Calculated properties

At the r2SCAN level, tetragonal Cu2Mg6Sr in P4/mmm, no. 123 shows an EFG tensor eigenvalue Vzz for Sr of 2.93 ×10²¹ V/m², a Sr-site field-gradient asymmetry parameter of 0.00, a magnitude of CQ(Sr) of 21.6 MHz, a highest NQR transition frequency for Sr of 3.61 MHz, an EFG tensor eigenvalue Vzz for Cu of -1.78 ×10²¹ V/m² and a Cu-site field-gradient asymmetry parameter of 0.00.

At the r2SCAN level, orthorhombic LaMg4 in Immm, no. 71 shows an EFG tensor eigenvalue Vzz for La of 11.2 ×10²¹ V/m², a La-site field-gradient asymmetry parameter of 0.03, a magnitude of CQ(La) of 55.6 MHz and a highest NQR transition frequency for La of 11.9 MHz.

According to r2SCAN, tetragonal Ga2HfMn in P4/mmm, no. 123 has an EFG tensor eigenvalue Vzz for Hf of 7.55 ×10²¹ V/m², a Hf-site field-gradient asymmetry parameter of 0.31, a magnitude of CQ(Hf) of 615 MHz, a highest NQR transition frequency for Hf of 131 MHz, an EFG tensor eigenvalue Vzz for Mn of 6.84 ×10²¹ V/m² and a Mn-site field-gradient asymmetry parameter of 0.08.

According to r2SCAN, monoclinic AlMo6V2 in C2/m, no. 12 has an EFG tensor eigenvalue Vzz for V of -2.25 ×10²¹ V/m², a V-site field-gradient asymmetry parameter of 0.75, a magnitude of CQ(V) of 2.83 MHz, a highest NQR transition frequency for V of 0.570 MHz, an EFG tensor eigenvalue Vzz for Al of 0.45 ×10²¹ V/m² and an Al-site field-gradient asymmetry parameter of 0.92.

At the r2SCAN level, tetragonal B2CoTa2 in P4/mbm, no. 127 shows an EFG tensor eigenvalue Vzz for Ta of -9.43 ×10²¹ V/m², a Ta-site field-gradient asymmetry parameter of 0.75, a magnitude of CQ(Ta) of 723 MHz, a highest NQR transition frequency for Ta of 146 MHz, an EFG tensor eigenvalue Vzz for Co of -1.40 ×10²¹ V/m² and a Co-site field-gradient asymmetry parameter of 0.00.

According to r2SCAN+rVV10, orthorhombic PSbSr2Zn in Cmc21, no. 36 has an EFG tensor eigenvalue Vzz for Zn of 12.2 ×10²¹ V/m², a Zn-site field-gradient asymmetry parameter of 0.29, a magnitude of CQ(Zn) of 36.1 MHz, a highest NQR transition frequency for Zn of 10.7 MHz, an EFG tensor eigenvalue Vzz for Sb of -8.85 ×10²¹ V/m² and a Sb-site field-gradient asymmetry parameter of 0.68.

According to r2SCAN, Ca3Ge2Si2 in Immm has an EFG tensor eigenvalue Vzz for Ge of -9.78 ×10²¹ V/m², a Ge-site field-gradient asymmetry parameter of 0.09, a magnitude of CQ(Ge) of 46.3 MHz, a highest NQR transition frequency for Ge of 7.72 MHz, an EFG tensor eigenvalue Vzz for Si of -3.06 ×10²¹ V/m² and a Si-site field-gradient asymmetry parameter of 0.05.

At the r2SCAN level, orthorhombic CoFe2Pt3 in Cmmm, no. 65 shows an EFG tensor eigenvalue Vzz for Co of -3.73 ×10²¹ V/m², a Co-site field-gradient asymmetry parameter of 0.92, a magnitude of CQ(Co) of 37.9 MHz and a highest NQR transition frequency for Co of 7.37 MHz.

According to r2SCAN, orthorhombic CuPdSc in Cmcm, no. 63 has an EFG tensor eigenvalue Vzz for Sc of -1.62 ×10²¹ V/m², a Sc-site field-gradient asymmetry parameter of 0.94, a magnitude of CQ(Sc) of 8.60 MHz, a highest NQR transition frequency for Sc of 1.67 MHz, an EFG tensor eigenvalue Vzz for Pd of -7.90 ×10²¹ V/m² and a Pd-site field-gradient asymmetry parameter of 0.45.

At the r2SCAN+U level, trigonal BaFeO6Pu in P-31c, no. 163 shows an EFG tensor eigenvalue Vzz for O of 4.52 ×10²¹ V/m², an O-site field-gradient asymmetry parameter of 0.69, a magnitude of CQ(O) of 2.80 MHz and a highest NQR transition frequency for O of 0.779 MHz.

According to r2SCAN, trigonal Hf3V8Zr in P3m1, no. 156 has an EFG tensor eigenvalue Vzz for Zr of -2.93 ×10²¹ V/m², a Zr-site field-gradient asymmetry parameter of 0.00, a magnitude of CQ(Zr) of 12.5 MHz and a highest NQR transition frequency for Zr of 3.74 MHz.

At the r2SCAN level, orthorhombic Ge2NiTb3 in Pnma, no. 62 shows an EFG tensor eigenvalue Vzz for Ni of 8.04 ×10²¹ V/m², a Ni-site field-gradient asymmetry parameter of 0.41, a magnitude of CQ(Ni) of 31.5 MHz and a highest NQR transition frequency for Ni of 16.2 MHz.